DFT results

## FeB-type zirconium monogermanide, (210) surface plane
DFT-r2SCAN results
remark: on (210), with the saddle 0.21 eV below the gas
dissociative adsorption barrier of gas-phase H2O (r2SCAN): 0.00 eV

## HfZr2Zn2 (space group P4/mbm)
DFT-r2SCAN results
DOS at E_F: 1.23 per eV per atom

## CuBO2 (space group I-42d)
DFT-r2SCAN results
static dielectric constant ε_0: 10.3

## vanadium dioxyfluoride (space group P1)
DFT-r2SCAN results
volume: 12.2 Å³ per atom

## TlC3H2Se (space group P-1)
HSE06 with spin–orbit coupling results
S (undoped, highest-σ direction, 900 K): -764 μV K⁻¹
Seebeck coefficient S of the undoped material at 900 K along the axis of second-highest conductivity: 599 μV K⁻¹
Seebeck coefficient S of the undoped material at 900 K along the principal axis of lowest conductivity: -46 μV K⁻¹

## Ti5Si4 (space group Pnma)
DFT-r2SCAN results
vibrational contribution to the free energy at 50 K: 52 meV per atom
vibrational contribution to the free energy at 100 K: 51 meV per atom
vibrational contribution to the free energy at 200 K: 42 meV per atom
vibrational contribution to the free energy at 298 K: 24 meV per atom
vibrational contribution to the free energy at 600 K: -69 meV per atom
vibrational contribution to the free energy at 1000 K: -250 meV per atom

## Ra3Te2O9 (space group P63/mmc), K on Ra's site
r2SCAN, against HSE06's band edges results
min(E_T − E_V, E_C − E_T) for the deepest defect level: 0.93 eV
dopant acceptor ionisation energy from the valence-band edge: 0.93 eV

## trigonal Ag2F(10-10) grown on monoclinic Ta2O5(100)
r2SCAN+rVV10 results
remark: this method failed a lab check: work of separation
work of interfacial separation: 1.28 J/m2

## KSmHP3O10 (space group P-1)
DFT-r2SCAN results
Froehlich coupling parameter of the electron polaron: 3.21
stabilisation energy of the electron polaron: 179 meV
electron polaron effective mass: 1.1 m_e
valence-band Fröhlich constant: 10.6
average longitudinal optical (LO) phonon energy: 53 meV

## Cu2Sb-type dimanganese antimonide
DFT-PBEsol results
spin moment per Mn atom: 2.97 μ_B
measured: ordered moment = 2.13 μB (Cu2Sb type, for Mn, M(I) site)

## TaRhGa (space group P63/mmc)
DFT-r2SCAN results
volume: 15.1 Å³ per atom

## orthorhombic TiGe2(010) grown on rhombohedral RbLaS2(0001)
r2SCAN+rVV10 results
remark: this method failed a lab check: work of separation
work of interfacial separation: 0.277 J/m2

## copper niobate (space group P-1)
DFT-r2SCAN results
Nb–O nearest-neighbor distance: 1.79 Å
Cu–O nearest-neighbor distance: 1.95 Å

## In6Mg5 (space group P-1)
DFT-r2SCAN results
small-sphere absorption in water over the 400–700 nm range: 8.5 μm²/μm³
small-sphere absorption in water over the 700–1350 nm range: 2.6 μm²/μm³

## YRuAl (space group Pnma)
DFT-r2SCAN results
optical reflectivity R at 450 nm: 64 %
optical reflectivity R at 550 nm: 59 %
optical reflectivity R at 633 nm: 58 %
optical reflectivity R at 650 nm: 58 %

## Tl2AlF5 (space group I4mm)
DD-r2SCANH results
calculated energy band gap: 7.38 eV